First-principles data

DFT (r2SCAN) gives TiAgAuIn (I-4m2, No. 119) a Ti 3d orbital occupancy per atom of 2.9, a DOS-weighted average of E − EF over occupied Ti 3d states of -1.88 eV, an Ag 4d orbital occupancy per atom of 9.8, a DOS-weighted average of E − EF over occupied Ag 4d states of -5.72 eV, an Au 5d orbital occupancy per atom of 9.6 and a DOS-weighted average of E − EF over occupied Au 5d states of -5.49 eV. DFT (r2SCAN) predicts that Ru4IrGa5 (P4/mmm) has a Ga 4p orbital occupancy per atom of 2.0 and a DOS-weighted average of E − EF over occupied Ga 4p states of -4.22 eV. r2SCAN+rVV10 gives K4ScNp3Se8 (R-3m, No. 166) a K 3p orbital occupancy per atom of 6.0, an occupied K 3p band centre relative to the VBM of -14.49 eV, a Sc 3d orbital occupancy per atom of 1.5, a Np 6d orbital occupancy per atom of 1.9, a Np 5f orbital occupancy per atom of 4.2 and an occupied Np 5f band centre relative to the VBM of -0.61 eV. DFT (r2SCAN) predicts that Ta4Mo5 (I4/mmm) has a Ta 5d orbital occupancy per atom of 4.0, a DOS-weighted average of E − EF over occupied Ta 5d states of -2.07 eV, a Mo 4d orbital occupancy per atom of 5.2 and a DOS-weighted average of E − EF over occupied Mo 4d states of -2.32 eV. DFT (r2SCAN) gives Ti6VIn (R-3m, No. 166) a Ti 3d orbital occupancy per atom of 2.9, a DOS-weighted average of E − EF over occupied Ti 3d states of -1.35 eV, a V 3d orbital occupancy per atom of 3.8, a DOS-weighted average of E − EF over occupied V 3d states of -1.50 eV, an In 5s orbital occupancy per atom of 1.2 and a DOS-weighted average of E − EF over occupied In 5s states of -6.40 eV. DFT (r2SCAN) predicts that Pt9InAl2 (P4/mmm, No. 123) has an Al 3p orbital occupancy per atom of 2.1 and a DOS-weighted average of E − EF over occupied Al 3p states of -5.03 eV. r2SCAN+rVV10 gives hexagonal LaCl3 (P63/m) a La 5d orbital occupancy per atom of 1.5, a La 4f orbital occupancy per atom of 0.2, an occupied La 4f band centre relative to the VBM of -1.19 eV, a Cl 3p orbital occupancy per atom of 5.4 and an occupied Cl 3p band centre relative to the VBM of -1.43 eV. DFT (r2SCAN) predicts that Y3Ni2Sn4 (C2/m, No. 12) has a Sn 5p orbital occupancy per atom of 3.0 and a DOS-weighted average of E − EF over occupied Sn 5p states of -2.79 eV.